DFT results

Compound & Symmetry & Case & Theory & Remark & Result \\
\hline
Dy3AgGeS7 & P63 & Ge on Dy's site & DFT-HSE06 & further charges may be stable; 4f levels left out & acceptor ionization energy (0/1−) 0.58 eV; Ec − ε(0/1−) 2.34 eV \\
calcium ferrite-type Al2MgO4 & - & Va_{O} center, Wyckoff 4c, x = 0.09, y = 0.25, z = 0.57 & DD-RSH-CAM & further charges may be stable & ε(2+/1+) − Ev 5.63 eV; Ec − ε(2+/1+) 3.44 eV; ε(1+/0) − Ev 5.74 eV; donor ionization energy (1+/0) 3.33 eV \\
amorphous SnO2 & - & Mo on Sn's site, mean over sites & DFT-HSE06 & this method failed its lab check; a learned potential made the glass; only 2 of 6 sites gave a value & acceptor ionization energy (0/1−) 3.39 eV; Ec − ε(0/1−) -1.01 eV; ε(1+/1−) − Ev 3.23 eV; Ec − ε(1+/1−) -0.86 eV \\
ScVO8Se2 & P21/c & Cr_{Sc} center & r²SCAN with HSE06 band edges & - & ε(2+/1+) − Ev 0.11 eV; Ec − ε(2+/1+) 3.85 eV; ε(1+/0) − Ev 0.94 eV; donor ionization energy (1+/0) 3.02 eV; acceptor ionization energy (0/1−) 3.16 eV \\